Simulation summary

r2SCAN+rVV10 run on C20H36BrCuN4 [I-4m2] finished: volume of the conventional unit cell = 1256 Å³, number of atoms in the cell = 124, volume per atom = 10.13 Å³
rev-vdW-DF2 run on monoclinic Sn2HfSe5S [Cm] finished: unit cell volume (Z = 2) = 460.5 Å³, volume per atom = 25.58 Å³
r2SCAN+D3(BJ) run on tetragonal ordered Cs0.25K0.75H [I4/mmm] finished: unit cell volume = 396.9 Å³, number of atoms in the cell = 16
rev-vdW-DF2 run on hexagonal B2NP [P-6m2] finished: unit cell volume = 49.11 Å³, number of formula units Z = 1
r2SCAN+rVV10 run on orthorhombic Bi2O2S [Pnnm] finished: cell volume (10 atoms) = 176.0 Å³, volume per atom = 17.60 Å³
r2SCAN+rVV10 run on cubic ordered InSb0.25As0.75 [P-43m] finished: volume of the unit cell = 237.8 Å³, number of atoms in the cell = 8, volume per atom = 29.72 Å³
r2SCAN+rVV10 run on orthorhombic ordered SnS0.5Se0.5 [Pmn21] finished: volume of the conventional unit cell = 207.5 Å³, number of atoms in the cell = 8, volume per atom = 25.94 Å³
r2SCANh run on hexagonal LaRhTe [P63mc] finished: cell volume = 146.2 Å³, number of formula units Z = 2
DFT-r2SCAN run on trigonal Ti6ON [P-31c] finished: unit cell volume = 217.6 Å³, number of formula units Z = 2
DFT-HSE06 run on Y2TeS2 [Pnma] finished: unit-cell volume = 482.2 Å³, number of atoms in the cell = 20
r2SCAN+U run on monoclinic Ra2NdFeO5 [P21/c] finished: unit cell volume (Z = 4) = 657.7 Å³
DFT-PBE run on CuAlO2 [P4mm] finished: volume of the conventional unit cell (Z = 1) = 44.22 Å³, volume per atom = 11.06 Å³
DFT-r2SCAN run on orthorhombic Sr2Zr(CN2)4 [Pmna] finished: unit cell volume (Z = 2) = 495.9 Å³, volume per atom = 16.53 Å³
r2SCAN+rVV10 run on tetragonal La2H5 [P4/nmm] finished: unit cell volume (14 atoms) = 175.6 Å³
rVV10 run on HfS2 [P63mc] finished: volume of the conventional unit cell = 137.5 Å³, number of atoms in the cell = 6, volume per atom = 22.92 Å³
DFT-PBEsol run on trigonal Pt2Tl3 [P-3m1] finished: unit-cell volume (5 atoms) = 108.6 Å³